DFT results

## Sr2MgMoO6 in I4/m, Mo vacancy, in the growth that favours it most
r²SCAN with HSE06 band edges results
remark: further charges may be stable
E$_{form}$ at the VBM (q = +4): 1.50 eV
E$_{form}$ at the VBM (q = +3): 2.04 eV
E$_{form}$ at the VBM (q = +2): 3.10 eV
E$_{form}$ at the VBM (q = +1): 5.34 eV
E$_{form}$ at the VBM (q = 0): 7.57 eV
E$_{form}$ at the VBM (q = -1): 9.45 eV

## monoclinic Sr$_2$ZnWO$_6$, iron incorporated on the zinc sublattice (FeZn), in the growth that favours it most
r²SCAN with HSE06 band edges results
remark: further charges may be stable; The perfect crystal gains by a distortion that a defect or a carrier set off in another calculation, so it is probably unstable at 0 K, and these numbers are for the undistorted form
E$_{form}$ at the VBM (q = +3): -5.61 eV
E$_{form}$ at the VBM (q = +2): -4.41 eV
E$_{form}$ at the VBM (q = +1): -3.04 eV
E$_{form}$ at the VBM (q = 0): 0.08 eV
E$_{form}$ at the VBM (q = -1): 4.02 eV
E$_{form}$ at the VBM (q = -2): 8.21 eV

## ordered Mg$_{0.25}$Zn$_{0.75}$S in P$\bar{4}$3m, vacant magnesium site (VMg), in the growth that favours it most
r²SCAN with HSE06 band edges results
remark: further charges may be stable
E$_{form}$ at the VBM (q = +4): 0.92 eV
E$_{form}$ at the VBM (q = +3): 0.81 eV
E$_{form}$ at the VBM (q = +2): 0.94 eV
E$_{form}$ at the VBM (q = 0): 2.59 eV
E$_{form}$ at the VBM (q = -1): 3.42 eV
E$_{form}$ at the VBM (q = -2): 5.02 eV

## Cd$_2$GeSiP$_4$ in I$\bar{4}$, indium incorporated on the cadmium sublattice (InCd), site 2a at 0 0 0, in the growth that favours it most
r²SCAN with HSE06 band edges results
E$_{form}$ at the VBM (q = +1): -0.76 eV
E$_{form}$ at the VBM (q = 0): 1.29 eV
E$_{form}$ at the VBM (q = -3): 8.20 eV

## half-Heusler ScAuSn in F$\bar{4}$3m, antimony incorporated on the tin sublattice (SbSn), in the growth that favours it most
r²SCAN with HSE06 band edges results
E$_{form}$ at the VBM (q = +1): -0.08 eV
E$_{form}$ at the VBM (q = 0): 0.21 eV

## Li$_4$GeO$_4$ in Cmcm, native germanium interstitial (Ge$_{\mathrm{i}}$), in the growth that favours it most
r²SCAN with HSE06 band edges results
E$_{form}$ at the VBM (q = -2): 16.23 eV
E$_{form}$ at the VBM (q = -3): 22.81 eV

## chalcopyrite CuInTe$_2$, magnesium incorporated on the copper sublattice (MgCu), in the growth that favours it most
r²SCAN+rVV10 with HSE06 band edges results
remark: further charges may be stable
E$_{form}$ at the VBM (q = +1): -0.05 eV
E$_{form}$ at the VBM (q = 0): 0.96 eV

## KNaNdTaO5 in P4/nmm, interstitial H, in the growth that favours it most
r²SCAN with HSE06 band edges results
remark: further charges may be stable
E$_{form}$ at the VBM (q = +1): -1.71 eV
E$_{form}$ at the VBM (q = -1): 4.63 eV

## InMg₂AgS₄ in I4̄2m, tetragonal, Ce replacing Ag, growth conditions giving the lowest defect formation energy
r²SCAN with HSE06 band edges results
remark: further charges may be stable
E$_{form}$ at the VBM (q = +3): 0.03 eV
E$_{form}$ at the VBM (q = +2): -0.56 eV
E$_{form}$ at the VBM (q = +1): 1.62 eV

## ordered Mg$_{0.125}$Zn$_{0.875}$O in Cm, native zinc interstitial (Zn$_{\mathrm{i}}$), in the growth that favours it most
r²SCAN with HSE06 band edges results
remark: further charges may be stable
E$_{form}$ at the VBM (q = +2): -1.72 eV
E$_{form}$ at the VBM (q = 0): 3.69 eV

## rock-salt PbTe, nitrogen incorporated on the tellurium sublattice (NTe), in the growth that favours it most
r²SCAN+rVV10 with HSE06 band edges results
E$_{form}$ at the VBM (q = +1): 3.83 eV
E$_{form}$ at the VBM (q = 0): 3.50 eV
E$_{form}$ at the VBM (q = -1): 3.50 eV

## Sr$_3$GaN$_3$ in P6$_3$/m, lithium incorporated on the strontium sublattice (LiSr), in the growth that favours it most
r²SCAN with HSE06 band edges results
E$_{form}$ at the VBM (q = +1): 3.26 eV
E$_{form}$ at the VBM (q = 0): 2.55 eV
E$_{form}$ at the VBM (q = -1): 3.15 eV

## Mg6Se5S in C2/m, Se vacancy, site 4g at 0 0.33 0, in the growth that favours it most
r²SCAN with HSE06 band edges results
remark: further charges may be stable
E$_{form}$ at the VBM (q = +2): -2.83 eV
E$_{form}$ at the VBM (q = +1): -0.70 eV
E$_{form}$ at the VBM (q = 0): 1.61 eV

## 4H-SnS2 in P63mc, Sn on S's site, site 2a at 0 0 0.12, in the growth that favours it most
r²SCAN+rVV10 with HSE06 band edges results
remark: further charges may be stable
E$_{form}$ at the VBM (q = +4): -4.16 eV
E$_{form}$ at the VBM (q = +3): -2.65 eV
E$_{form}$ at the VBM (q = +2): -1.22 eV
E$_{form}$ at the VBM (q = +1): 0.69 eV

## CuInZrSe$_3$ in Cmcm, vacant copper site (VCu), in the growth that favours it most
r²SCAN with HSE06 band edges results
E$_{form}$ at the VBM (q = 0): 0.68 eV
E$_{form}$ at the VBM (q = -1): 0.68 eV

## ordered In$_{0.75}$Al$_{0.25}$Sb in P$\bar{4}$3m, tin incorporated on the indium sublattice (SnIn), in the growth that favours it most
r²SCAN+rVV10 with HSE06 band edges results
E$_{form}$ at the VBM (q = +1): -0.22 eV
E$_{form}$ at the VBM (q = 0): 0.62 eV
E$_{form}$ at the VBM (q = -1): 2.21 eV

## alpha-V2O5 in Pmmn, F on O's site, site 4e at 0.25 0.1 0.49, in the growth that favours it most
r²SCAN+rVV10 with HSE06 band edges results
E$_{form}$ at the VBM (q = +1): -2.02 eV
E$_{form}$ at the VBM (q = 0): 0.39 eV

## zincblende MgTe, vacant magnesium site (VMg), in the growth that favours it most
r²SCAN+rVV10 with HSE06 band edges results
E$_{form}$ at the VBM (q = +2): 1.07 eV
E$_{form}$ at the VBM (q = -1): 2.98 eV
E$_{form}$ at the VBM (q = -2): 4.79 eV

## Ca$_2$AgBiS$_4$ in Fmm2, lithium incorporated on the calcium sublattice (LiCa), in the growth that favours it most
r²SCAN with HSE06 band edges results
remark: further charges may be stable
E$_{form}$ at the VBM (q = 0): 0.31 eV
E$_{form}$ at the VBM (q = -1): 0.51 eV

## GeTa2O6 in Cc, interstitial Ge, in the growth that favours it most
r²SCAN with HSE06 band edges results
remark: further charges may be stable
E$_{form}$ at the VBM (q = +4): -4.65 eV
E$_{form}$ at the VBM (q = +3): -3.20 eV
E$_{form}$ at the VBM (q = +2): -1.81 eV
E$_{form}$ at the VBM (q = 0): 4.20 eV

## Pb$_3$ZrTi$_2$O$_9$ in Cm, hydrogen at an interstitial site (H$_{\mathrm{i}}$), in the growth that favours it most
r²SCAN with HSE06 band edges results
E$_{form}$ at the VBM (q = +1): -1.06 eV
E$_{form}$ at the VBM (q = -1): 4.91 eV

## Y$_3$Ga$_5$O$_{12}$ garnet, magnesium incorporated on the yttrium sublattice (MgY), in the growth that favours it most
r²SCAN with HSE06 band edges results
remark: further charges may be stable
E$_{form}$ at the VBM (q = +1): 3.00 eV
E$_{form}$ at the VBM (q = 0): 2.54 eV
E$_{form}$ at the VBM (q = -1): 3.99 eV

## Ca$_2$BiVO$_6$ in Cmc2$_1$, lanthanum incorporated on the calcium sublattice (La$_{\mathrm{Ca}}$), in the growth that favours it most
r²SCAN with HSE06 band edges results
E$_{form}$ at the VBM (q = +1): -1.89 eV
E$_{form}$ at the VBM (q = 0): 1.22 eV

## Sr(OH)2 in Pnma, Na on Sr's site, in the growth that favours it most
r²SCAN with HSE06 band edges results
remark: further charges may be stable
E$_{form}$ at the VBM (q = 0): 1.55 eV
E$_{form}$ at the VBM (q = -1): 3.31 eV

## LaBiCu$_2$O$_2$S$_2$ in P4mm, vacant sulfur site (VS), site 1a at 0 0 0.51, in the growth that favours it most
r²SCAN with HSE06 band edges results
remark: further charges may be stable
E$_{form}$ at the VBM (q = +2): 0.31 eV
E$_{form}$ at the VBM (q = 0): 1.82 eV

## ZnInGaO$_4$ in R3m, cerium incorporated on the gallium sublattice (CeGa), in the growth that favours it most
r²SCAN with HSE06 band edges results
remark: further charges may be stable
E$_{form}$ at the VBM (q = +1): -0.76 eV

## GaAl4Sb5 in Imm2, interstitial Sb, in the growth that favours it most
r²SCAN+rVV10 with HSE06 band edges results
E$_{form}$ at the VBM (q = +1): 2.67 eV
E$_{form}$ at the VBM (q = 0): 3.28 eV
E$_{form}$ at the VBM (q = -1): 4.08 eV

## spinel Y$_2$ZnSe$_4$, vanadium incorporated on the zinc sublattice, in the growth that favours it most
r²SCAN+rVV10 with HSE06 band edges results
remark: further charges may be stable
E$_{form}$ at the VBM (q = +3): 0.10 eV
E$_{form}$ at the VBM (q = +2): -0.14 eV
E$_{form}$ at the VBM (q = +1): -0.23 eV

## MgZnSn2As4 in I-4, Al on Zn's site, in the growth that favours it most
r²SCAN+rVV10 with HSE06 band edges results
E$_{form}$ at the VBM (q = +1): -0.52 eV
E$_{form}$ at the VBM (q = 0): 0.45 eV

## La3GaO6 in Cmc21, Mg on Ga's site, in the growth that favours it most
r²SCAN with HSE06 band edges results
E$_{form}$ at the VBM (q = +1): 2.11 eV
E$_{form}$ at the VBM (q = 0): 1.59 eV
E$_{form}$ at the VBM (q = -1): 2.59 eV

## LaHPo in P$\bar{6}$m2, magnesium incorporated on the lanthanum sublattice (MgLa), in the growth that favours it most
r²SCAN with HSE06 band edges results
E$_{form}$ at the VBM (q = +3): 2.04 eV
E$_{form}$ at the VBM (q = +1): 1.39 eV
E$_{form}$ at the VBM (q = -1): 3.62 eV

## orthorhombic ZnSiN$_2$ in Pna2$_1$, lithium incorporated on the zinc sublattice (LiZn), in the growth that favours it most
r²SCAN with HSE06 band edges results
remark: further charges may be stable
E$_{form}$ at the VBM (q = 0): 2.30 eV
E$_{form}$ at the VBM (q = -1): 3.10 eV